Calculated properties

Within GGA-PBEsol, the (010) surface of PSc3 (Pnma) (d_slab = 4.1 Å) is found to have a specific surface energy of 1.64 J/m2. ordered Sr0.5Ca0.5B6 (P4/mmm) was studied in r²SCAN, where its threshold photon energy ħω_ib for interband absorption equals 2.39 eV, its αs (opaque sample) equals 72 %, its T_lum (film thickness 10 nm) equals 69 %, its hyperbolic bandwidth equals 0.00 eV and its mean imaginary dielectric constant ε₂ due to interband transitions at wavelengths of 800 to 2500 nm equals 0.01.